DFT results

Task: estimate the DFT-PBEsol result for SiGe₇ (space group Pmm2).
Answer: lowest optical phonon at the zone centre (negative if imaginary) 71.23 cm⁻¹, mean lattice thermal conductivity at 300 K 36.22 W/(m K) and mean lattice thermal conductivity at 300 K with a single isotope of each element 40.13 W/(m K)

Q: What does r2SCAN+U give for FePdTeO6 (space group P42nm)?
A: The effective density of valence states at 300 K is 3.2e+20 per cm³, the distance to the next valence band of its spin is 0.05 eV and the distance to the valence top of the other spin is 1.02 eV.